{"formula": "Sr₂Mg₂Zn₃AgSi₄", "sg": "Cm, no. 8", "xc": "PBEsol", "volume of the unit cell [Å³]": 472.7, "number of formula units Z": 2}
{"formula": "Pb2ZrTiO6", "sg": "R3m", "xc": "revPBE+U", "volume of the unit cell (hexagonal axes) [Å³]": 426.1, "number of atoms in the cell": 30}
{"formula": "AgTeCl", "sg": "C2/m", "xc": "r²SCAN+rVV10", "volume of the unit cell (12 atoms) [Å³]": 345.4}
{"formula": "Ga₅AlPSb₅", "sg": "Cm, no. 8", "xc": "SevenNet-0 (machine-learned potential)", "volume of the unit cell (Z = 2) [Å³]": 682.7}
{"formula": "Hf₃Ru₂Ni", "sg": "P4/mmm, no. 123", "xc": "PBEsol", "volume of the unit cell (6 atoms) [Å³]": 97.20}
{"formula": "Rb₂AgCuCl₆", "sg": "I4/mmm, no. 139", "xc": "r²SCAN+U+rVV10", "volume of the unit cell [Å³]": 492.0, "number of formula units Z": 2, "volume per atom [Å³]": 24.60}
{"formula": "GaMo4S8", "sg": "F-43m", "xc": "r²SCAN-L", "volume of the unit cell (52 atoms) [Å³]": 942.2}
{"formula": "Nb3VC2Si2", "sg": "Pm", "xc": "optB88-vdW", "volume of the unit cell [Å³]": 109.2, "number of atoms in the cell": 8}
{"formula": "Lu₆Mn₂Fe", "sg": "P6̄2m, no. 189", "xc": "r2SCAN", "volume of the unit cell [Å³]": 213.2, "number of atoms in the cell": 9}
{"formula": "MoNb₂CN₂", "sg": "I4/mmm, no. 139", "xc": "r²SCAN-L", "volume of the unit cell [Å³]": 129.6, "number of formula units Z": 2}
{"formula": "Pt₂NiZn", "sg": "I4/mmm, no. 139", "xc": "PBEsol", "volume of the unit cell [Å³]": 107.2, "number of atoms in the cell": 8}
{"formula": "Sn₆Si₅C", "sg": "Cm, no. 8", "xc": "PET-OMat-S (machine-learned potential)", "volume of the unit cell [Å³]": 615.6, "number of atoms in the cell": 24, "volume per atom [Å³]": 25.65}